{"compound": "tin(II) oxide", "space_group": "Pbcm, No. 57", "method": "r²SCAN+rVV10", "principal EFG component Vzz at the Sn site [×10²¹ V/m²]": -25.6, "Sn-site field-gradient asymmetry parameter": 0.20, "principal EFG component Vzz at the O site [×10²¹ V/m²]": 4.14, "O-site field-gradient asymmetry parameter": 0.36, "O quadrupolar coupling constant CQ (absolute value) [MHz]": 2.56, "frequency of the uppermost O NQR line [MHz]": 0.750}
{"compound": "Ti4AlCN2", "space_group": "P63/mmc", "method": "r2SCAN", "principal EFG component Vzz at the Al site [×10²¹ V/m²]": -4.05, "Al-site field-gradient asymmetry parameter": 0.00, "Al quadrupolar coupling constant CQ (absolute value) [MHz]": 14.4, "frequency of the uppermost Al NQR line [MHz]": 4.31, "principal EFG component Vzz at the C site [×10²¹ V/m²]": -0.11, "C-site field-gradient asymmetry parameter": 0.00}
{"compound": "CoGeIrO6", "space_group": "P-31c, No. 163", "method": "r²SCAN+U", "principal EFG component Vzz at the Co site [×10²¹ V/m²]": 9.18, "Co-site field-gradient asymmetry parameter": 0.43, "Co quadrupolar coupling constant CQ (absolute value) [MHz]": 93.3, "frequency of the uppermost Co NQR line [MHz]": 19.6, "principal EFG component Vzz at the Ge site [×10²¹ V/m²]": 2.04, "Ge-site field-gradient asymmetry parameter": 0.56}
{"compound": "Rb2SiS4", "space_group": "C2/m, No. 12", "method": "r²SCAN+rVV10", "principal EFG component Vzz at the Si site [×10²¹ V/m²]": -4.16, "Si-site field-gradient asymmetry parameter": 0.31}
{"compound": "Ta2RhC", "space_group": "R-3m, No. 166", "method": "r2SCAN", "principal EFG component Vzz at the C site [×10²¹ V/m²]": 0.14, "C-site field-gradient asymmetry parameter": 0.00}
{"compound": "SrCuNpS3", "space_group": "Cmcm", "method": "r2SCAN", "principal EFG component Vzz at the Sr site [×10²¹ V/m²]": -2.88, "Sr-site field-gradient asymmetry parameter": 0.98, "Sr quadrupolar coupling constant CQ (absolute value) [MHz]": 21.2, "frequency of the uppermost Sr NQR line [MHz]": 3.25, "principal EFG component Vzz at the Cu site [×10²¹ V/m²]": -1.30, "Cu-site field-gradient asymmetry parameter": 0.88}
{"compound": "CrFeAs", "space_group": "P-62m, No. 189", "method": "r2SCAN", "principal EFG component Vzz at the Cr site [×10²¹ V/m²]": 0.75, "Cr-site field-gradient asymmetry parameter": 0.65, "Cr quadrupolar coupling constant CQ (absolute value) [MHz]": 2.73, "frequency of the uppermost Cr NQR line [MHz]": 1.46, "principal EFG component Vzz at the Fe site [×10²¹ V/m²]": 0.66, "Fe-site field-gradient asymmetry parameter": 0.71}
{"compound": "NaBiCu2F8", "space_group": "I422, No. 97", "method": "r²SCAN+U", "principal EFG component Vzz at the Na site [×10²¹ V/m²]": 0.29, "Na-site field-gradient asymmetry parameter": 0.00, "Na quadrupolar coupling constant CQ (absolute value) [MHz]": 0.718, "frequency of the uppermost Na NQR line [MHz]": 0.359, "principal EFG component Vzz at the Bi site [×10²¹ V/m²]": 3.33, "Bi-site field-gradient asymmetry parameter": 0.00}
{"compound": "BaH2P2O6·2H2O", "space_group": "C2221", "method": "r2SCAN", "principal EFG component Vzz at the Ba site [×10²¹ V/m²]": -3.79, "Ba-site field-gradient asymmetry parameter": 0.73, "Ba quadrupolar coupling constant CQ (absolute value) [MHz]": 21.6, "frequency of the uppermost Ba NQR line [MHz]": 11.7, "principal EFG component Vzz at the P site [×10²¹ V/m²]": 3.32, "P-site field-gradient asymmetry parameter": 0.18}
{"compound": "Ir2FeGa", "space_group": "P4/mmm, No. 123", "method": "r2SCAN", "principal EFG component Vzz at the Fe site [×10²¹ V/m²]": -0.33, "Fe-site field-gradient asymmetry parameter": 0.00, "principal EFG component Vzz at the Ga site [×10²¹ V/m²]": -1.97, "Ga-site field-gradient asymmetry parameter": 0.00, "Ga quadrupolar coupling constant CQ (absolute value) [MHz]": 8.15, "frequency of the uppermost Ga NQR line [MHz]": 4.07}
{"compound": "Y7In3N2", "space_group": "Cmmm, No. 65", "method": "r2SCAN", "principal EFG component Vzz at the N site [×10²¹ V/m²]": -1.32, "N-site field-gradient asymmetry parameter": 0.40, "N quadrupolar coupling constant CQ (absolute value) [MHz]": 0.651, "frequency of the uppermost N NQR line [MHz]": 0.554}
{"compound": "Y5Co2Te", "space_group": "I4/mcm", "method": "r2SCAN", "principal EFG component Vzz at the Co site [×10²¹ V/m²]": -2.27, "Co-site field-gradient asymmetry parameter": 0.07, "Co quadrupolar coupling constant CQ (absolute value) [MHz]": 23.0, "frequency of the uppermost Co NQR line [MHz]": 4.93, "principal EFG component Vzz at the Te site [×10²¹ V/m²]": 2.02, "Te-site field-gradient asymmetry parameter": 0.55}